C2H2N4O3 (#14) | r2SCAN+rVV10 | ΔEf: -0.3 eV atom⁻¹
Li3Ir2 (#194) | PBEsol | ΔEf: -0.1 eV atom⁻¹
Ba4GeP4 (#218) | r2SCAN+rVV10 | ΔEf: -1.2 eV atom⁻¹
La4Ge3S12 (#161) | r2SCAN | ΔEf: -1.6 eV atom⁻¹
PbB2HfO6 (#148) | PBEsol | ΔEf: -2.6 eV atom⁻¹
Sc3.75Al0.25C3 (#220), random alloy | r2SCAN | ΔEf: -0.6 eV atom⁻¹
Li2MnZr6Cl15 (#139) | r2SCAN | ΔEf: -1.9 eV atom⁻¹
CaInAl (#189) | rev-vdW-DF2 (remark: doubtful: it includes the strain energy of another functional's geometry) | ΔEf: -0.3 eV atom⁻¹